r2SCAN+rVV10 run on Y3TeSe2 (P-3m1) finished: DOS at the Fermi level = 0.51 per eV per atom
DFT (r2SCAN) run on CaAgSn3 (Cm) finished: DOS at the Fermi level = 0.27 per eV per atom
DFT (r2SCAN) run on ScZr2AgN (P4/mmm) finished: DOS at the Fermi level = 0.46 per eV per atom
DFT (r2SCAN) run on Au4Al3Sn (Pmm2) finished: DOS at the Fermi level = 0.27 per eV per atom
DFT (r2SCAN) run on Sr2Pd12P7 (P-3) finished: DOS at the Fermi level = 0.54 per eV per atom
DFT (r2SCAN) run on Ca3Ag4Sn4 (Immm) finished: DOS at the Fermi level = 0.25 per eV per atom
DFT (r2SCAN) run on SrMg2Cu2 (C2/m) finished: DOS at the Fermi level = 0.47 per eV per atom
DFT (r2SCAN) run on Ti5Pt4Ga (P4/mmm) finished: DOS at the Fermi level = 0.54 per eV per atom
DFT (r2SCAN) run on Sc4Zr2S9 (P-3c1) finished: DOS at the Fermi level = 0.26 per eV per atom
DFT (r2SCAN) run on MnPt2Au (I4/mmm) finished: DOS at the Fermi level = 0.50 per eV per atom
DFT (r2SCAN) run on La4Si7 (C2221) finished: DOS at the Fermi level = 0.45 per eV per atom
r2SCAN+rVV10 run on Ba6Se3SBr2 (C2/m) finished: DOS at the Fermi level = 0.33 per eV per atom
DFT (r2SCAN) run on Nb2(PO4)3 (C2/c) finished: DOS at the Fermi level = 0.16 per eV per atom
r2SCAN+rVV10 run on Rb3Tl3As2 (Cmcm) finished: DOS at the Fermi level = 0.25 per eV per atom
DFT (r2SCAN) run on MoFe3Ir12 (P4/mmm) finished: DOS at the Fermi level = 0.78 per eV per atom
DFT (r2SCAN) run on CaLa2YRu (P4/mmm) finished: DOS at the Fermi level = 0.95 per eV per atom
DFT (r2SCAN) run on WNiIr (Imm2) finished: DOS at the Fermi level = 0.62 per eV per atom
r2SCAN+rVV10 run on CsYbS2 (P63/mmc) finished: DOS at the Fermi level = 0.42 per eV per atom
DFT (r2SCAN) run on Pd3CuAs (P21/m) finished: DOS at the Fermi level = 0.35 per eV per atom
DFT (r2SCAN) run on ZrPd2Ag (Pmmn) finished: DOS at the Fermi level = 0.42 per eV per atom
r2SCAN+rVV10 run on La4GaNTe (Cmcm) finished: DOS at the Fermi level = 0.70 per eV per atom
DFT (r2SCAN) run on FePt4Zn3 (Pmma) finished: DOS at the Fermi level = 0.32 per eV per atom
r2SCAN+rVV10 run on GdYbSe3 (Cmcm) finished: DOS at the Fermi level = 0.36 per eV per atom
DFT (r2SCAN) run on YScPdZn (F-43m) finished: DOS at the Fermi level = 0.56 per eV per atom